optPBE-vdW predicts that rhombohedral Mg4Pd3Cd (R-3m, #166) has a cell volume (hexagonal axes, 24 atoms) of 415.5 Å³. r2SCAN+U predicts that Rb2NaFeF6 (Fm-3m) has a cell volume V (Z = 4) of 602.0 Å³.